First-principles data

Au8FeMnSc2 (space group I4/mmm) by TPSS (remark: another spin order may be lower) → total magnetic moment per formula unit 7.39 μB
Na4Si23 (space group Pm-3n) by r2SCAN → total magnetic moment per formula unit 0.00 μB
Al3C3Pr (space group P-6m2) by r2SCAN (remark: 4f moments left out) → total magnetic moment per formula unit 0.00 μB
La3Mn5SnO14 (space group P321) by PBE+U (remark: another spin order may be lower) → total magnetic moment per formula unit 20.0 μB
BrGd3O4 (space group P4/mmm) by r2SCAN (remark: the magnetic order is undecided) → total magnetic moment per formula unit 7.00 μB
Ag2AlMn2S6 (space group C2/m) by r2SCAN → total magnetic moment per formula unit 7.00 μB
Au2U (space group P6/mmm) by rVV10 (remark: not the ground state) → total magnetic moment per formula unit 2.26 μB
Au2SiTi (space group Cmcm) by r2SCAN → total magnetic moment per formula unit 0.00 μB
CoIrW (space group Imma) by PBEsol (remark: another spin order may be lower) → total magnetic moment per formula unit 1.00 μB
HfSe8TiZr2 (space group Pmm2) by AM05 (remark: another spin order may be lower) → total magnetic moment per formula unit 0.53 μB
Ca2Cu3 (space group Cmce) by r2SCAN → total magnetic moment per formula unit 0.00 μB
Np2Rh9Ta (space group P-3m1) by PBEsol (remark: another spin order may be lower) → total magnetic moment per formula unit 2.77 μB
As3KO12Pb4 (space group P6_3) by r2SCAN+rVV10 → total magnetic moment per formula unit 0.00 μB
Ni4Si2P (space group Pnma) by PBE → total magnetic moment per formula unit 0.00 μB
O12TeW3 (space group P1) by r2SCAN+U → total magnetic moment per formula unit 0.00 μB
Fe4Pt (space group I4/m) by r2SCAN → total magnetic moment per formula unit 11.9 μB
CaUF6 (space group Pmma) by r2SCAN (remark: the magnetic order is undecided) → total magnetic moment per formula unit 2.0 μB
AgCsSe3Zr (space group Cmcm) by r2SCAN+rVV10 → total magnetic moment per formula unit 0.00 μB
ClDyS (space group P2_1/c) by PBE (remark: 4f moments left out) → total magnetic moment per formula unit 0.00 μB
BaPbF6 (barium hexafluoroplumbate) (space group Cmme) by r2SCAN+rVV10 → total magnetic moment per formula unit 0.00 μB
PtSiSm (space group I4_1md) by mTASK (remark: other calculations of this phase find no net moment) → total magnetic moment per formula unit 5.67 μB
Ge2LuMn2 (space group I4/mmm) by SCAN+rVV10 (remark: other calculations of this phase find no net moment) → total magnetic moment per formula unit 7.13 μB
CoInPd4 (space group Cmmm) by PBEsol (remark: another spin order may be lower) → total magnetic moment per formula unit 2.25 μB
ZrTiVS6 (space group P3m1) by LDA (remark: another spin order may be lower) → total magnetic moment per formula unit 0.98 μB
GeNi3 (space group I4/mmm) by r2SCAN → total magnetic moment per formula unit 0.00 μB
Mn2MoO6Sc (space group R3) by r2SCAN → total magnetic moment per formula unit 0.00 μB
Ru2Si2Tm (space group I4/mmm) by r2SCAN (remark: 4f moments left out) → total magnetic moment per formula unit 0.00 μB
double perovskite La2NiO6Ti by HSE06 (remark: other calculations of this phase find no net moment) → total magnetic moment per formula unit 2.0 μB
FeIn2Ni5Pt8 (space group Fmmm) by r2SCAN+rVV10 (remark: another spin order may be lower) → total magnetic moment per formula unit 9.57 μB
double perovskite Ca2MnO6Re by r2SCAN+U (remark: the magnetic order is undecided) → total magnetic moment per formula unit 4.0 μB
CoNd3P2 (space group Pnma) by r2SCAN (remark: 4f moments left out) → total magnetic moment per formula unit 0.00 μB
AsMnOs (space group P-62m) by r2SCAN → total magnetic moment per formula unit 4.05 μB